DFT results

1. Mg₂InMoO₆ (space group P1): r2SCAN+U E_f -2.4 eV atom⁻¹